Simulation summary

| Formula | Symmetry | Method | Result |
|---|---|---|---|
| ScNi2Si | No. 194 | SCAN | unit cell volume (Z = 2) 107.7 Å³; volume per atom 13.46 Å³ |
| NaAcS2 | No. 141 | HSE06 hybrid DFT | unit cell volume (Z = 4) 445.8 Å³; volume per atom 27.86 Å³ |